Computed values

At the SevenNet-l3i5 (machine-learned potential) level, BiAlO₃ in I4/mcm shows a volume of the conventional unit cell of 219.2 Å³ and a number of atoms in the cell of 20. According to MACE-MPA-0 (machine-learned potential), FePtCu₃ in Cm has a volume of the conventional unit cell (10 atoms) of 131.2 Å³.